Calculated properties

Q: What does r²SCAN+rVV10 give for GeOF2 [#4]?
A: The average net Bader charge per Ge atom is 2.65 e, the average net Bader charge per O atom is -1.24 e and the average net Bader charge per F atom is -0.70 e.

Q: What does DFT-LDA give for Co3Ni3Ge2Si4 [#6]?
A: The calculated E_gap is 0.00 eV.

Q: What does r²SCAN give for CaLaPtCu [#38]?
A: The reflectivity at 450 nm is 44 %, the reflectivity at 550 nm is 44 %, the reflectivity at 633 nm is 49 % and the reflectivity at 650 nm is 49 %.

Q: What does GGA-PBEsol give for ZrTiNbN3 [#149]?
A: The bulk modulus is 279 GPa.